KAmNb4O12 (space group Amm2) by r²SCAN -> net moment 0.3 μB per atom
RbCeCoS₃ (space group No. 63) by r2SCAN+rVV10 -> net moment 0.3 μB per atom
Au₂MnGeSe₄ (space group No. 121) by r²SCAN -> net moment 0.6 μB per atom
AlCrO₃ (space group No. 148) by r2SCAN+U -> net moment 0.0 μB per atom
Ni₆Zn (space group No. 148) by r²SCAN -> net moment 0.5 μB per atom
YAcPuO₆ (space group No. 163) by r²SCAN -> net moment 0.2 μB per atom
ScPt₂Ge (space group No. 63) by GGA-PBEsol -> net moment 0.0 μB per atom
KVMo₂O₈ (space group No. 15) by r2SCAN+U -> net moment 0.2 μB per atom
Sr₃MnGe₂O₉ (space group No. 164) by r²SCAN -> net moment 0.0 μB per atom
CaTeO₄ (space group No. 13) by r²SCAN -> net moment 0.0 μB per atom
TiW₃ (space group No. 225) by r²SCAN -> net moment 0.0 μB per atom
LaCuO₃ (space group No. 127) by r²SCAN -> net moment 0.0 μB per atom
ordered Ta₀.₅Nb₀.₅O₂ (space group No. 12) by r²SCAN -> net moment 0.0 μB per atom
In₈IrO₈ (space group No. 225) by r²SCAN -> net moment 0.1 μB per atom
Ta₄Se₉ (space group No. 8) by r2SCAN+rVV10 -> net moment 0.0 μB per atom
TiCoNiPt (space group No. 47) by r²SCAN -> net moment 0.2 μB per atom
CaZn2CoTe4 (space group Pmn21) by r²SCAN -> net moment 0.0 μB per atom
VMnRu₄Si₂ (space group No. 166) by r²SCAN -> net moment 0.5 μB per atom
Y₂AlVO₆ (space group No. 14) by r2SCAN+U -> net moment 0.0 μB per atom
CoGaNbS4 (space group P2/m) by r2SCAN+rVV10 -> net moment 0.0 μB per atom
Mn₂FeGe (space group No. 216) by r²SCAN -> net moment 0.0 μB per atom
Pa₂PuS₆ (space group No. 12) by r2SCAN+rVV10 -> net moment 0.7 μB per atom
Sr2CrNbO6 (space group Fm-3m) by GGA-PBEsol (remark: not the ground state) -> net moment 0.3 μB per atom
Y2Co2Zn15 (space group R-3m) by r²SCAN -> net moment 0.0 μB per atom